## rock-salt caesium hydride [Fm-3m, #225]
DFT (PBEsol) results
conventional cell volume: 245.5 Å³
number of formula units Z: 4

## Cd5OS4 [I-4m2]
HSE06+D3 results
volume of the unit cell (Z = 2): 448.2 Å³
volume per atom: 22.41 Å³

## aluminium antimonide [F-43m, #216]
PBE+D3+SOC results
cell volume (8 atoms): 239.2 Å³

## HfTiB2 [P4/mmm, #123]
DFT (r2SCAN) results
volume of the conventional unit cell (4 atoms): 51.63 Å³

## Hf3TiB4 [Cmmm]
DFT (PBEsol) results
cell volume: 210.9 Å³
number of formula units Z: 2
volume per atom: 13.18 Å³

## Nb3CrAl2Si2 [P3m1, #156]
DFT (PBEsol) results
unit cell volume: 131.8 Å³
number of formula units Z: 1
volume per atom: 16.48 Å³

## C14 TaCr2
DFT (r2SCAN) results
conventional cell volume (Z = 4): 164.2 Å³

## HfMoPt4 [Pmmm]
r2SCAN-L results
unit cell volume (6 atoms): 97.27 Å³